Calculated properties

At the r²SCAN level, ErMo2SbO9 (C2/c) (remark: 4f levels left out) shows a distance to the convex hull of 0.0 meV atom⁻¹, a calculated density of 5.22 g/cm3 and a heat of formation with spin-orbit effects included of -2.392 eV per atom.
According to r²SCAN+rVV10 shifted to the HSE06 gap, Ba5SnTe6 (C2/m) has a computed excess of the optical onset over the energy gap of 0.30 eV, a direct absorption onset at α = 10 μm⁻¹ of 3.07 eV, an α_dir(589 nm) of 0.00 per μm and a maximum theoretical PV efficiency for a 0.5-micrometer-thick absorber (direct absorption only) of 9.1 %.
At the r²SCAN + spin-orbit coupling level, Sr4CoNbO8 (Cmmm) shows a band gap E_g including spin-orbit coupling (r2SCAN) of 1.57 eV.
According to Boltzmann equation in the hybrid HSE06, rhombohedral LaAlO3 (R-3c) (temperature: 300, grain: 20) has an average lattice thermal conductivity at 300 K from the Boltzmann transport equation (HSE06) of 8.99 W/m-K, a smallest principal value of the HSE06 BTE lattice thermal conductivity tensor at 300 K of 8.21 W/m-K, an anisotropy factor κ_lat(max)/κ_lat(min) at T = 300 K from the BTE with the HSE06 hybrid functional of 1.29, a mode-averaged relative phonon linewidth ⟨Γ/ω⟩ (HSE06 + BTE, 300 K) of 2.20 %, a relative coherence contribution to the lattice thermal conductivity at 300 K (BTE, HSE06) of 8.00 % and an isotropically averaged κ_ph for 20 nm grains at 300 K at the HSE06 level of 6.1 W/m-K. Measurements on LaAlO3 (R-3c) find a thermal conductivity of 32 W/(m K) (single crystal, substrate at superconducting YBCO bolometer operating temperature).